First-principles data

When triclinic PbHCl₃ in P-1, No. 2 is calculated with r2SCAN+rVV10 shifted to the HSE06 gap, the energy at which direct absorption first reaches 1 per micrometre is 4.93 eV, the calculated E_onset − Eg is 0.22 eV, the energy at which direct absorption first reaches 10 per micrometre is 5.14 eV, the coefficient of direct absorption for 589 nm light is 0.00 per μm and the theoretical maximum power conversion efficiency of a 0.5 μm thick solar cell from direct absorption is 0.0 %.

When rhombohedral CaZrZn₁₇ in R3m, No. 160 is calculated with r²SCAN, the V/N is 15.2 A^3/atom.

When Ca2AgO2(AsO4) in Cmc21 is calculated with r²SCAN, the me* is 2.20 m0.

When monoclinic Y₂O₂(SO₄) in C2/c, No. 15 (at a temperature of 600 K) is calculated with r²SCAN, the κL along a in a single 100 nm grain is 1.6 W/(m K), the b-axis lattice thermal conductivity of a single 100 nm grain is 2.7 W/(m K) and the lattice contribution to the thermal conductivity along c within one grain of size 100 nm is 2.5 W/(m K).